When Ag2CdGeTe2Se2 (space group C2) is calculated with r²SCAN+SOC (remark: doubtful: it includes the strain energy of another functional's geometry), the energy of mixing from Ag2CdGeTe4 and Ag2CdGeSe4 in the I-42m structure is 5.961 meV/atom.